PBEsol+DMFT gives an intermetallic VIr2Al8(001) slab [No. 71] (5.5 Å film) a γ of 22.46 mJ/(mol K²).